Computed values

r2SCAN run on Au2Mg3Zn4 [C2/m, monoclinic] finished: cell volume V = 317.5 Å³, number of formula units Z = 2
HSE06 run on As2BeCs4 [R-3m, rhombohedral] finished: volume of the conventional unit cell (hexagonal axes) = 917.4 Å³, number of atoms in the cell = 21, volume per atom = 43.69 Å³
r2SCAN run on Ag3O6ScY2 [C2/m, monoclinic] finished: cell volume V = 373.0 Å³, number of formula units Z = 2
SCAN run on CoSbSn [F-43m, cubic] finished: cell volume (12 atoms) = 234.0 Å³, volume per atom = 19.50 Å³
r2SCAN run on BaSnTe4Tl2 [I-42m, tetragonal] finished: volume of the unit cell (Z = 2) = 584.5 Å³
r2SCAN+rVV10 run on CuKS [Pnma, orthorhombic] finished: unit-cell volume = 343.1 Å³, number of formula units Z = 4, volume per atom = 28.59 Å³
WC run on Ag3Al2Cu3Ni2 [Pm, monoclinic] finished: conventional cell volume = 136.9 Å³, number of atoms in the cell = 10
r2SCAN+rVV10 run on AsCsSrTe3 [P2_1/c, monoclinic] finished: unit-cell volume (Z = 4) = 919.7 Å³, volume per atom = 38.32 Å³
r2SCAN run on LaTi2Zn [P4mm, tetragonal] finished: unit cell volume (4 atoms) = 83.07 Å³
r2SCAN+U run on SnWO4 (stannous tungstate) [I4_1md, tetragonal] finished: cell volume = 285.8 Å³, number of atoms in the cell = 24
r2SCAN run on Rh6TaW [P-6m2, hexagonal] finished: unit-cell volume (Z = 1) = 113.8 Å³
r2SCAN run on Mg5Zn [P4/mmm] finished: volume of the conventional unit cell (6 atoms) = 125.7 Å³, volume per atom = 20.95 Å³